{"compound": "Hf2AsP", "space_group": "R3m, no. 160", "method": "r2SCAN meta-GGA", "resistivity–mean free path product along the worst axis [×10⁻¹⁶ Ω m²]": 181}
{"compound": "intermetallic SrTi3Bi4", "space_group": "Fmmm, no. 69", "method": "r2SCAN+rVV10", "resistivity–mean free path product along the worst axis [×10⁻¹⁶ Ω m²]": 653}
{"compound": "barium chromium phosphide BaCr2P2", "space_group": "I4/mmm, no. 139", "method": "r2SCAN meta-GGA", "resistivity–mean free path product along the worst axis [×10⁻¹⁶ Ω m²]": 76.3}
{"compound": "intermetallic Ta4NbRu3", "space_group": "P4/mmm, no. 123", "method": "r2SCAN meta-GGA", "resistivity–mean free path product along the worst axis [×10⁻¹⁶ Ω m²]": 14.7}
{"compound": "europium beryllium oxide Eu3BeO5", "space_group": "Pnma, no. 62", "method": "r2SCAN meta-GGA", "resistivity–mean free path product along the worst axis [×10⁻¹⁶ Ω m²]": 186, "degree of transport spin polarisation [%]": 100}
{"compound": "intermetallic NiCuZnGa", "space_group": "P4mm, no. 99", "method": "r2SCAN meta-GGA", "resistivity–mean free path product along the worst axis [×10⁻¹⁶ Ω m²]": 8.23}
{"compound": "intermetallic Sr3Ca7Au4", "space_group": "C2/m, no. 12", "method": "r2SCAN meta-GGA", "resistivity–mean free path product along the worst axis [×10⁻¹⁶ Ω m²]": 41.3}
{"compound": "Sc4RuPd3", "space_group": "P4/mmm", "method": "r2SCAN meta-GGA", "resistivity–mean free path product along the worst axis [×10⁻¹⁶ Ω m²]": 13.5}
{"compound": "Y5Ni2Al3", "space_group": "Cmcm", "method": "r2SCAN meta-GGA", "resistivity–mean free path product along the worst axis [×10⁻¹⁶ Ω m²]": 37.8}
{"compound": "intermetallic Ba12Pd5Pt", "space_group": "C2/m, no. 12", "method": "r2SCAN+rVV10", "resistivity–mean free path product along the worst axis [×10⁻¹⁶ Ω m²]": 48.8}
{"compound": "intermetallic La4MgFe", "space_group": "Immm, no. 71", "method": "r2SCAN meta-GGA", "resistivity–mean free path product along the worst axis [×10⁻¹⁶ Ω m²]": 35.9, "degree of transport spin polarisation [%]": 11}
{"compound": "copper gold fluoride CuAuF4", "space_group": "I4/mcm, no. 140", "method": "r2SCAN meta-GGA", "resistivity–mean free path product along the worst axis [×10⁻¹⁶ Ω m²]": 171, "degree of transport spin polarisation [%]": 100}
{"compound": "intermetallic Ni4IrPt3", "space_group": "C2/m, no. 12", "method": "r2SCAN meta-GGA", "resistivity–mean free path product along the worst axis [×10⁻¹⁶ Ω m²]": 8.17, "degree of transport spin polarisation [%]": 32}
{"compound": "Y5CuBi3", "space_group": "P-62m", "method": "r2SCAN+rVV10", "resistivity–mean free path product along the worst axis [×10⁻¹⁶ Ω m²]": 40.0, "degree of transport spin polarisation [%]": 11}
{"compound": "intermetallic La12Ru3In2", "space_group": "I4/mmm, no. 139", "method": "r2SCAN meta-GGA", "resistivity–mean free path product along the worst axis [×10⁻¹⁶ Ω m²]": 32.5}
{"compound": "hafnium cobalt arsenide HfCoAs", "space_group": "Pnma, no. 62", "method": "r2SCAN meta-GGA", "resistivity–mean free path product along the worst axis [×10⁻¹⁶ Ω m²]": 260}
{"compound": "intermetallic Sr3Ga4Sn2", "space_group": "C2/m, no. 12", "method": "r2SCAN meta-GGA", "resistivity–mean free path product along the worst axis [×10⁻¹⁶ Ω m²]": 51.3}
{"compound": "intermetallic Sr2ScAg3Sn4", "space_group": "P-4m2, no. 115", "method": "r2SCAN meta-GGA", "resistivity–mean free path product along the worst axis [×10⁻¹⁶ Ω m²]": 219}
{"compound": "platinum gold telluride PtAuTe4", "space_group": "C2/m, no. 12", "method": "r2SCAN+rVV10", "resistivity–mean free path product along the worst axis [×10⁻¹⁶ Ω m²]": 28.5}
{"compound": "Tb2Pd2Sn", "space_group": "P4/mbm", "method": "r2SCAN meta-GGA", "resistivity–mean free path product along the worst axis [×10⁻¹⁶ Ω m²]": 20.4}
{"compound": "intermetallic Ba2Pd2In", "space_group": "Fdd2, no. 43", "method": "r2SCAN meta-GGA", "resistivity–mean free path product along the worst axis [×10⁻¹⁶ Ω m²]": 39.7}
{"compound": "Y8CAs3Se3", "space_group": "R-3m", "method": "r2SCAN+rVV10", "resistivity–mean free path product along the worst axis [×10⁻¹⁶ Ω m²]": 26.3}
{"compound": "intermetallic PrIrIn5", "space_group": "P4/mmm, no. 123", "method": "r2SCAN meta-GGA", "resistivity–mean free path product along the worst axis [×10⁻¹⁶ Ω m²]": 26.0}
{"compound": "intermetallic HfZr3Nb", "space_group": "P-1, no. 2", "method": "r2SCAN meta-GGA", "resistivity–mean free path product along the worst axis [×10⁻¹⁶ Ω m²]": 20.5}